{"formula": "CaPdNiP₂", "case": "(100)-cut slab, thickness ≈ 8 Å", "xc": "PBEsol+DMFT", "electronic heat capacity coefficient γ [mJ/(mol K²)]": 5.820}
{"formula": "Y₃Co₂Ni", "sg": "P4/mmm, tetragonal", "xc": "PBEsol+DMFT", "electronic heat capacity coefficient γ [mJ/(mol K²)]": 29.082}
{"formula": "Y₃Au₄Si₂", "sg": "C2/m, monoclinic", "xc": "DFT-r2SCAN", "energy above hull [meV/atom]": 31, "cohesive energy [eV/atom]": 4.82, "states at Fermi level [per eV per atom]": 0.28, "unenhanced Sommerfeld coefficient [mJ/(mol K²)]": 5.85, "density [g/cm³]": 9.81, "formation energy with spin-orbit coupling [eV/atom]": -0.918}
{"formula": "Pt₂CrSe₆", "sg": "C2/m, monoclinic", "xc": "r2SCAN+rVV10", "energy above hull [meV/atom]": 39, "cohesive energy [eV/atom]": 4.07, "states at Fermi level [per eV per atom]": 0.40, "unenhanced Sommerfeld coefficient [mJ/(mol K²)]": 8.46, "density [g/cm³]": 7.79, "formation energy with spin-orbit coupling [eV/atom]": -0.488}